{"formula": "thenardite (Na2SO4)", "sg": "Fddd", "case": "ion: Na, by: vacancy, directions: 1", "xc": "r2SCAN (on a learned potential's structures, which DFT didn't relax again where its forces were small, with any size correction from that potential's own relaxations)", "activation energy for sodium vacancy hopping [eV]": 0.10}